When Cu2 Ni9 Zn1 in P4/mmm is calculated with r2SCAN meta-GGA, the saturation magnetization is 0.44 T and the spin polarization ratio at the Fermi level is -54 %. We ran r²SCAN+rVV10 on Ac2 Cs2 S6 U1 in C2/m and found that its saturation magnetization is 0.059 T. We ran r²SCAN+U on Cl6 Sn1 U1 in P-31c and found that its saturation magnetization is 0.095 T. When La1 O12 W4 in Im-3m is calculated with r²SCAN+U, the saturation magnetization is 0.032 T and the spin polarization ratio at the Fermi level is 9 %.